When a hexagonal VPd3(0001) slab (P63/mmc) (film thickness 6.6 Å) is calculated with HISS (remark: doubtful: the cells may be in different spin or electronic states, so their differences needn't come from the stated change), the density of states within about 0.2 eV of the Fermi energy is 0.418 states/eV per atom, the spin polarisation near the Fermi level is 25.43 % and the maximum site-projected spin moment is 2.576 Bohr magnetons.

We ran HSE06 hybrid DFT on ScAg3As2O8 (C2/m) (at 2 GPa) (remark: without LO-TO splitting) and found that its highest Γ-point phonon frequency is 886 cm^-1.